Simulation summary

Formula, Symmetry, Case, Theory, Remark, Result, measured
Pd2PtSn, "P4/mmm, No. 123", -, MACE-MPA-0 (machine-learned potential), -, lowest optical phonon frequency at Γ (imaginary shown as negative) 94.57 cm^-1, -
Ba2AuSb, "P4/mmm, No. 123", -, PET-OMat-S (machine-learned potential), -, lowest optical phonon frequency at Γ (imaginary shown as negative) 12.62 cm^-1, -
Zn2Ga2O5, R3m, "+3% biaxial strain in the (10-10) plane, other dimensions held", MACE-MPA-0 (machine-learned potential), -, lowest optical phonon frequency at Γ (imaginary shown as negative) 48.91 cm^-1, -
LuO2, "P-1, No. 2", on the lattice of LaO2, PBEsol, "doubtful: a control may not isolate what it is meant to, or may not be quite as described", lowest optical phonon frequency at Γ (imaginary shown as negative) -96.37 cm^-1, -
Mg2YAg, F-43m, -, optPBE-vdW, -, lowest optical phonon frequency at Γ (imaginary shown as negative) 99.98 cm^-1, -
Mg2Hf3Cu, P4/mmm, -, PBEsol, -, lowest optical phonon frequency at Γ (imaginary shown as negative) 58.89 cm^-1, -
TiWCoCu, Pmmm, -, PBEsol, -, lowest optical phonon frequency at Γ (imaginary shown as negative) 133.5 cm^-1, -
trigonal BaSi2, P-3m1, -, LDA, -, lowest optical phonon frequency at Γ (imaginary shown as negative) 147.0 cm^-1, -
ordered MoS0.5Te1.5, "P-3m1, No. 164", -2% biaxial strain in the (0001) plane, rVV10, -, lowest optical phonon frequency at Γ (imaginary shown as negative) 14.82 cm^-1, -
ferroelectric LiNbO3, -, +2% biaxial strain in the (0001) plane, PBEsol, -, lowest optical phonon frequency at Γ (imaginary shown as negative) 137.1 cm^-1; average electronic part of the relative permittivity 5.414; directionally averaged long-wavelength refractive index 2.327; birefringence n∥ − n⊥ relative to the optic axis -0.071, "unstrained LiNbO3 (R3c): electronic permittivity = 4.5 (single crystal, at 1060 nm, square of refractive index at 1.06 um), refractive index = 2.2 (at 1060 nm, 298 K), size of the birefringence = 0.09 (single crystal, at 589 nm)"
ScRuIn5, "P4/mmm, No. 123", -, PET-OMat-S (machine-learned potential), -, lowest optical phonon frequency at Γ (imaginary shown as negative) 71.96 cm^-1, -
Pb3SnSe4, R-3m, -, LDA, -, lowest optical phonon frequency at Γ (imaginary shown as negative) 31.11 cm^-1, -
HgZn7S6Te2, "P3m1, No. 156", +3% biaxial strain in the (0001) plane, r2SCAN, -, lowest optical phonon frequency at Γ (imaginary shown as negative) 21.64 cm^-1; average κL at 300 K 2.660 W/m·K; κph(300 K) perpendicular to the c axis 3.214 W/m·K; average κL at 300 K (isotopically pure) 2.716 W/m·K, -
Sn3ZnS4, "Pm-3m, No. 221", -, PET-OMat-S (machine-learned potential), -, lowest optical phonon frequency at Γ (imaginary shown as negative) -106.8 cm^-1, -
Ta2VC, "P63/mmc, No. 194", -, PBEsol, -, lowest optical phonon frequency at Γ (imaginary shown as negative) -75.62 cm^-1, -
WSi, "P4/nmm, No. 129", -, WC, -, lowest optical phonon frequency at Γ (imaginary shown as negative) 170.9 cm^-1, -